Simulation summary

GGA-PBEsol predicts that Pb₃Sn₂SeTe₄ in I4mm, No. 107 (+2.4% uniaxial strain along [100], other dimensions held) has a lowest optical phonon at the zone centre (negative if imaginary) of -41.52 cm⁻¹.
r2SCAN+rVV10 gives Ba₂ScBi₂ in Ibam, No. 72 an elastic constant (C44) of 11.5 GPa, an elastic constant (C55) of 16.7 GPa and an elastic constant (C66) of 9.7 GPa.
r2SCAN shifted to the HSE06 gap gives KMnNpO6 in P312 a refractive index at long wavelengths of 2.08, an electronic permittivity of 4.34, a refractive index at 589 nm of 2.17, a birefringence at long wavelengths of 0.305, a birefringence at 589 nm of 0.362 and a Abbe number of 15.
r2SCAN+rVV10 gives CdSn2As2 in R-3m (remark: without LO-TO splitting) a highest zone-center phonon frequency of 187 cm-1.